Ac5Si3 (space group P63/mcm) was studied in r²SCAN (remark: the magnetic order is undecided), where its magnetic moment equals 0.62 μB/formula unit.
MoCrN2 (space group P3m1) was studied in PBEsol (remark: another spin order may be lower), where its magnetic moment equals 1.50 μB/formula unit.
NbVSe4 (space group P-6m2) was studied in r²SCAN, where its magnetic moment equals 0.93 μB per formula unit.
LiSiB (space group P63mc) was studied in r²SCAN, where its magnetic moment per formula unit equals 0.00 μB.
Within r²SCAN, MgTl2Se2 (space group P-3m1) is found to have a total magnetic moment per formula unit of 0.00 μB.
Al2Ni18Fe3B6 (space group R-3m) was studied in r²SCAN (remark: the magnetic order is undecided), where its magnetic moment per formula unit equals 11.43 μB.
HgAs2O6 (space group P-31m) was studied in r²SCAN, where its total magnetic moment equals 0.00 μB per formula unit.
CsNdS2 (space group R-3m) was studied in LDA (remark: other calculations of this phase find no net moment), where its net magnetic moment equals 3.0 μB/formula unit.
Within r²SCAN, Mo5B6 (space group Cmmm) is found to have a net magnetic moment of 0.00 μB/formula unit.
Within r²SCAN, Cu2AcSi2 (space group I4/mmm) is found to have a total magnetic moment of 0.00 μB/formula unit.
V2ErTl3O8 (space group P-3m1) was studied in r²SCAN (remark: another spin order may be lower), where its total spin moment equals 3.00 μB/formula unit.
Within HSE06, AlYN2 (space group P3121) is found to have a magnetic moment of 0.00 μB per formula unit.